{"compound": "amorphous Zr67Y33", "method": "DFT-r2SCAN", "remark": "a learned potential made the glass; some cells are partly ordered; not converged", "absolute Seebeck coefficient at 300 K [μV/K]": 1.3}